DFT results

Q: What does r2SCAN meta-GGA give for tetragonal Al4 Ce1 Ga2 Ir1 (space group P4/mmm, No. 123) (remark: doubtful: a missing or small moment may come from starting with too little spin, or none)?
A: The density of states within about 0.2 eV of the Fermi level is 0.708 states/eV per atom.